Computed values

compound  symmetry  method  cell volume [Å³]  number of formula units Z
Ag1 Au1 Ge2 La1  I-4m2, #119  DFT-r2SCAN  208.6  2
B2 rhodium aluminide  Pm-3m, #221  DFT (LDA)  25.86  1